First-principles data

According to r2SCAN with HSE06 band edges, an O vacancy defect in tetragonal LaOF in P4/nmm, no. 129 (remark: further charges may be stable) has a free-to-bound emission linewidth at 300 K (hole capture in charge state +1) of 0.66 eV.

According to DFT (r2SCAN), Li6Zr2O7 in C2/c, no. 15 has a D_calc of 3.57 g/cm³, a decomposition energy (negative if stable) of -13 meV per atom and a crystal binding energy relative to isolated atoms of 5.48 eV/atom.

At the r2SCAN+rVV10 with HSE06 band edges level, a BiOCl/Sb2Te3 van der Waals heterostructure shows a conduction-band offset (BiOCl minus Sb2Te3) of -0.213 eV.

According to DFT (r2SCAN), a random alloy of In0.5Sc1.5O3 in Ia-3 has a mean atomic volume of 12.2 Å³ per atom.